Calculated properties

PBEsol+DMFT gives HfScCo (space group Ima2) a Sommerfeld coefficient of 8.211 mJ/(mol K²). r2SCAN predicts that Sr3GaAlGe2 (space group Imm2) has an energy above the convex hull of 0.0 meV per atom, a cohesive energy of the solid of 3.45 eV atom⁻¹, a total DOS at the Fermi energy of 0.26 per eV per atom, a γ_band of 4.34 mJ/(mol K²) and a theoretical density of 4.30 g/cm^3. r2SCAN predicts that monoclinic Ni3S (space group C2, No. 5) has an energy above the convex hull of 120 meV per atom, a cohesive energy of the solid of 4.38 eV atom⁻¹, a total DOS at the Fermi energy of 0.76 per eV per atom, a γ_band of 7.20 mJ/(mol K²) and a theoretical density of 7.39 g/cm^3. PBEsol+DMFT gives the (1 1 0) facet of cubic CoNiZn2 (space group Fm-3m, No. 225) (thickness t = 4.0 Å) a Sommerfeld coefficient of 54.80 mJ/(mol K²). PBEsol+DMFT gives CoAgCu (space group P2/m) a Sommerfeld coefficient of 55.35 mJ/(mol K²). r2SCAN gives rhombohedral Ti6CTe (space group R-3m, No. 166) an energy above the convex hull of 90 meV per atom, a cohesive energy of the solid of 5.16 eV atom⁻¹, a total DOS at the Fermi energy of 0.65 per eV per atom, a γ_band of 12.32 mJ/(mol K²), a theoretical density of 5.41 g/cm^3 and a formation energy with SOC of -0.410 eV atom⁻¹. r2SCAN predicts that tetragonal Zr2Ti5NbCo2 (space group P4/mbm, No. 127) has an energy above the convex hull of 72 meV per atom, a cohesive energy of the solid of 5.16 eV atom⁻¹, a total DOS at the Fermi energy of 1.11 per eV per atom, a γ_band of 26.3 mJ/(mol K²) and a theoretical density of 6.17 g/cm^3. PBEsol+DMFT gives orthorhombic CrMo2Os6Si3 (space group Immm, No. 71) (same cell size and shape as CrMo2Fe6Si3) a Sommerfeld coefficient of 31.74 mJ/(mol K²). r2SCAN gives orthorhombic AgScSe2 (space group P212121, No. 19) a lattice vibrational entropy at 50 K of 28.4 J/(mol K), a lattice vibrational entropy at 100 K of 68.4 J/(mol K), a lattice vibrational entropy at 200 K of 126.4 J/(mol K), a lattice vibrational entropy at 298 K of 164.0 J/(mol K), a lattice vibrational entropy at 600 K of 232.0 J/(mol K) and a lattice vibrational entropy at 1000 K of 282.8 J/(mol K). PBEsol gives cubic Y3ScP4 (space group Pm-3m, No. 221) an isotropically averaged linear thermal expansion coefficient (TEC) at room temperature of 9.370 10⁻⁶/K, a thermodynamic Grüneisen parameter γ_th at room temperature of 1.474, a Cp (300 K) of 183.04 J/(mol K) and an entropy S at T = 298.15 K of 213.28 J/(mol K). PBEsol+DMFT gives cubic RuPt3 (space group Pm-3m, No. 221) a Sommerfeld coefficient of 16.904 mJ/(mol K²). PBEsol+DMFT gives Ti2Mo (space group Cmcm) a Sommerfeld coefficient of 10.494 mJ/(mol K²). r2SCAN gives tetragonal Y2Pt4SnSi3 (space group P-4m2, No. 115) an energy above the convex hull of 67 meV per atom, a cohesive energy of the solid of 5.87 eV atom⁻¹, a total DOS at the Fermi energy of 0.51 per eV per atom, a γ_band of 12.0 mJ/(mol K²), a theoretical density of 10.59 g/cm^3 and a formation energy with SOC of -1.034 eV atom⁻¹. PBEsol+DMFT predicts that B2 RhZn has a Sommerfeld coefficient of 2.556 mJ/(mol K²). PBEsol+DMFT gives the (0 0 1) facet of tetragonal MnSi2 (space group I4/mmm, No. 139) (thickness t = 7.3 Å) a Sommerfeld coefficient of 15.657 mJ/(mol K²). PBEsol+DMFT gives tetragonal ScRu2P2 (space group I4/mmm, No. 139) a Sommerfeld coefficient of 4.680 mJ/(mol K²).